First-principles data

- Na2HgO2(001) (I4/mmm) on a HfZrO4(001) (P-1) [baddeleyite (001)] substrate: r2SCAN+rVV10 with HSE06 band edges valence offset (film less substrate) 1.30 eV, conduction offset (film less substrate) -1.28 eV
- NaBr(100) (Fm-3m) on a NaYS2(10-14) (R-3m) substrate: r2SCAN+rVV10 with HSE06 band edges valence offset (film less substrate) -1.42 eV, conduction offset (film less substrate) 0.738 eV
- CdSnP2(101) (I-42d) on a CdSnAs2(101) (I-42d) substrate, coincidence cell 3: HSE (remark: not checked against measurements) valence offset (film less substrate) -0.45 eV, conduction offset (film less substrate) 0.57 eV
- Cu2ZnGeS4(001) (I-42m) on a Ca3BN3(110) (P4/mmm) substrate: r2SCAN+rVV10 with HSE06 band edges valence offset (film less substrate) -1.08 eV, conduction offset (film less substrate) -0.707 eV
- Fm-3m NaCl(100) on Cmc21 Cs2S3(010): r2SCAN+rVV10 with HSE06 band edges valence offset (film less substrate) -3.37 eV, conduction offset (film less substrate) 0.900 eV
- CuGaS2(110) (I-42d) on an AlNbO4(110) (C2/m) substrate: r2SCAN+rVV10 with HSE06 band edges valence offset (film less substrate) 2.91 eV, conduction offset (film less substrate) -0.02 eV
- P63/mmc WS2(0001) on R-3m Bi2GeTe4(0001): r2SCAN+rVV10 with HSE06 band edges valence offset (film less substrate) -0.39 eV
- P63mc CdS(10-10) on P4/nmm AgLaOS(001): r2SCAN+rVV10 with HSE06 band edges valence offset (film less substrate) -0.812 eV, conduction offset (film less substrate) -1.01 eV
- I-42d SiO2(110) on P-421m BaTe3(001): r2SCAN+rVV10 with HSE06 band edges valence offset (film less substrate) -3.51 eV, conduction offset (film less substrate) 2.94 eV
- P42/mnm GeO2(110) on R-3m RbLaO2(0001): r2SCAN+rVV10 with HSE06 band edges valence offset (film less substrate) -3.24 eV, conduction offset (film less substrate) -4.23 eV
- F-43m CuBr(110) on P-4m2 AlInP2(100) [zincblende (110)], fit 3: r2SCAN+rVV10 (remark: this method missed its lab check) valence offset (film less substrate) 0.19 eV, conduction offset (film less substrate) -0.74 eV
- CsPbCl3(110) (Pm-3m) on a Na2S5(110) (Pnma) substrate: r2SCAN+rVV10 with HSE06 band edges valence offset (film less substrate) 0.32 eV
- AlInN2(100) (Pmc2_1) [wurtzite (11-20)] on a CaBr2(110) (Pnnm) substrate: r2SCAN+rVV10 with HSE06 band edges valence offset (film less substrate) 1.06 eV, conduction offset (film less substrate) -2.32 eV
- SrS(100) (Fm-3m) on a Si(100) (Fd-3m) substrate: r2SCAN+rVV10 with HSE06 band edges valence offset (film less substrate) -2.07 eV, conduction offset (film less substrate) 0.229 eV
- BiNbO4(110) (Pnna) on a C(111) (Fd-3m) substrate: r2SCAN+rVV10 with HSE06 band edges valence offset (film less substrate) -1.22 eV, conduction offset (film less substrate) -2.39 eV
- MgF2(100) (P4_2/mnm) on an Ag2SO4(111) (Fddd) substrate: r2SCAN+rVV10 with HSE06 band edges valence offset (film less substrate) -4.17 eV, conduction offset (film less substrate) 2.30 eV
- SnO2(110) (P4_2/mnm) on a CsHgF3(100) (Pm-3m) substrate, coincidence cell 2: r2SCAN+rVV10 with HSE06 band edges valence offset (film less substrate) -0.264 eV, conduction offset (film less substrate) 0.258 eV
- CdS(10-10) (P6_3mc) on a SiC(100) (F-43m) substrate: r2SCAN+rVV10 with HSE06 band edges valence offset (film less substrate) -0.0434 eV, conduction offset (film less substrate) -0.0758 eV
- Mg2NF(001) (I4_1/amd) on a GeO2(100) (P4_2/mnm) substrate: r2SCAN+rVV10 with HSE06 band edges valence offset (film less substrate) 3.43 eV, conduction offset (film less substrate) 3.35 eV
- ZnGa2O4(110) (Fd-3m) on a PtP2(110) (Pa-3) substrate, coincidence cell 2: r2SCAN+rVV10 with HSE06 band edges valence offset (film less substrate) -2.13 eV, conduction offset (film less substrate) 0.527 eV
- InP(111)A (F-43m) on a GaAs(111)B (F-43m) substrate, coincidence cell 3: HSE (remark: not checked against measurements) valence offset (film less substrate) -0.25 eV, conduction offset (film less substrate) -0.20 eV [measured: the interface of InP with GaAs: conduction band offset = 0.43 eV (in size)]
- CuBr(100) (F-43m) on a MgGeP2(001) (I-42d) substrate: r2SCAN+rVV10 with HSE06 band edges (remark: this method missed its lab check) valence offset (film less substrate) 0.63 eV, conduction offset (film less substrate) 0.73 eV
- ZnSiN2(010) (Pna2_1) on a Ca2Ge(001) (Pnma) substrate: r2SCAN+rVV10 with HSE06 band edges valence offset (film less substrate) -2.68 eV, conduction offset (film less substrate) 1.50 eV
- CrSBr(001) (Pmmn) on a CdSnP2(110) (I-42d) substrate: r2SCAN+rVV10 with HSE06 band edges valence offset (film less substrate) -1.12 eV, conduction offset (film less substrate) -0.58 eV